orthorhombic palladium diselenide
functional: r2SCAN with the gap of HSE06, with independent particles
film's extinction coefficient k at 248 nm: 1.53
film's refractive index n at 248 nm: 2.13

BaOsIrB2 (space group Fdd2)
functional: r2SCAN, with independent particles
film's extinction coefficient k at 248 nm: 1.77
film's refractive index n at 248 nm: 2.18